Calculated properties

crystal & space group & theory & result \\
\hline
C$_{2}$VW & P31m & MS0 & volume of the conventional unit cell (12 atoms) 125.8 Å³ \\
IrRhTaZn & I-4m2 & DFT-r2SCAN & volume of the conventional unit cell 117.4 Å³; number of formula units Z 2 \\
HfO$_{8}$Ti$_{3}$ & P1 & MACE-MPA-0+D3(BJ) (machine-learned potential) & cell volume 146.3 Å³; number of formula units Z 1; volume per atom 12.19 Å³ \\
Pd5CuSn6 & P-3m1 & DFT-PBEsol & volume of the conventional unit cell (12 atoms) 233.9 Å³; volume per atom 19.50 Å³ \\